formula & space group & functional & remark & result \\
\hline
Pt3Ti2Zn & C2/m & HSE12 & other calculations of this phase find no net moment & magnetic moment 0.65 μB per formula unit \\
manganese monoboride & Cmcm & DFT-r2SCAN & - & net magnetic moment per formula unit 2.09 μB \\
SrCu4Sn2 & I4/mcm & DFT-r2SCAN & - & net moment 0.00 μB/formula unit \\
RhCoPt2 & R-3m & DFT-r2SCAN & another spin order may be lower & magnetic moment 3.63 μB per formula unit \\
CoFe2 & Fd-3m & DFT-PBEsol & doubtful; another spin order may be lower & net magnetic moment 5.29 μB per formula unit \\
AgCu2Ru & P3m1 & DFT (LDA) & doubtful & magnetic moment 0.00 μB per formula unit \\
lead metatantalate & P-31m & DFT-PBE & - & total spin moment 0.00 μB per formula unit \\
As4Co3CrGa4O12Sr8 & P-42m & DFT-r2SCAN & - & total spin moment 0.00 μB/formula unit \\
F6MoNa2 & P-31m & DFT (LDA) & - & total spin moment per formula unit 2.00 μB \\
iron platinum & R-3m & revPBE & - & total spin moment 3.14 μB/formula unit \\
LaMg4Pr & P4/nmm & DFT-r2SCAN & 4f moments left out; the magnetic order is undecided & total spin moment 0.22 μB/formula unit \\
Ga16SSe31Te8 & Cm & HSEsol & - & total magnetic moment per formula unit 0.00 μB \\
Cl9Cr2PbRb3 & C2 & r2SCAN+U+rVV10 & - & magnetic moment 8.00 μB/formula unit \\
Ba4Nb6O13 & I4mm & DFT-r2SCAN & - & magnetic moment 0.81 μB/formula unit \\
Cr2GeN & Cmcm & DFT-r2SCAN & - & net magnetic moment 0.00 μB per formula unit \\
GaGeNi2 & Fm-3m & DFT-r2SCAN & - & total magnetic moment per formula unit 0.00 μB \\
Mg3N4Tc & P2/c & DFT-r2SCAN & - & total spin moment 1.00 μB/formula unit \\
BeO4Y2 & Pnma & r2SCAN+rVV10 & - & net magnetic moment 0.00 μB per formula unit \\
Ir2Si3 & C2/c & DFT-r2SCAN & - & magnetic moment per formula unit 0.00 μB \\
CClO3Tl3 & P63/mmc & r2SCAN+rVV10 & - & net moment 0.00 μB per formula unit \\
MgO4PtZn & Imma & DFT-HSE06 & - & total magnetic moment 0.00 μB per formula unit \\
Tl14Mn2O9 & P3 & DFT-r2SCAN & - & magnetic moment 0.00 μB per formula unit \\
Co3GeHf3Si2 & P-6 & DFT-r2SCAN & another spin order may be lower & total magnetic moment 1.09 μB per formula unit \\
CoCuIrTi & F-43m & PBEsol+SOC & another spin order may be lower & total magnetic moment 0.58 μB per formula unit \\